DFT results

At the DFT-r2SCAN level, Ni₃Ag₂CuSn₂ (#6) shows a unit cell volume (Z = 1) of 118.0 Å³ and a volume per atom of 14.75 Å³.
At the PBE+D3(BJ) level, Hf₃SeS₅ (#157) shows a unit cell volume (Z = 1) of 199.4 Å³.
According to rev-vdW-DF2, Sn₃SSe₅ (#8) has a unit cell volume of 463.7 Å³, a number of formula units Z of 2 and a volume per atom of 25.76 Å³.
At the DFT-r2SCAN level, Zr₂SiC (#194) shows a unit cell volume (8 atoms) of 129.8 Å³.